Computed values

Calculations on cubic Al$_{2}$RuTa$_{3}$C (Fd-3m) with r²SCAN yield a Drude plasma frequency of 2.46 eV, a v$_{F}$,rms of 3.29 ×10⁵ m/s and a figure of merit ρ$_{0λ}$ of 29.7 ×10⁻¹⁶ Ω m².